Simulation summary

We ran DFT-r2SCAN on ordered Hf0.5Zr0.5Ge2 (No. 38) and found that its bulk modulus is 119 GPa. We ran DFT-r2SCAN on YRu2Al10 (No. 63) and found that its bulk modulus is 124 GPa.